ordered W0.75Mo0.25Si2 [C2/m, #12]
functional: PBEsol
volume of the unit cell (24 atoms): 321.4 Å³
volume per atom: 13.39 Å³

Ga4AlPSb4 [R3m]
functional: r2SCAN+SOC
cell volume (hexagonal axes): 816.6 Å³
number of formula units Z: 3

Mo1 Re1 Te4 [P-6m2, #187]
functional: LDA
unit-cell volume: 144.0 Å³
number of formula units Z: 1

Ni6 Rh1 Zn2 [C2/m, #12]
functional: r2SCAN
cell volume (Z = 2): 205.4 Å³

CaFePtSi2 [I-4m2]
functional: HSE06
volume of the conventional unit cell (Z = 2): 159.9 Å³

Pt4 Sc1 Y3 [P4/mmm, #123]
functional: HSE06
unit cell volume: 162.2 Å³
number of formula units Z: 1

Cu1 Hf1 In1 Pd1 [F-43m, #216]
functional: MS-PBEl
cell volume (16 atoms): 267.5 Å³

Ge1 Ni1 Sn1 [F-43m, #216]
functional: HISS
unit cell volume: 207.3 Å³
number of atoms in the cell: 12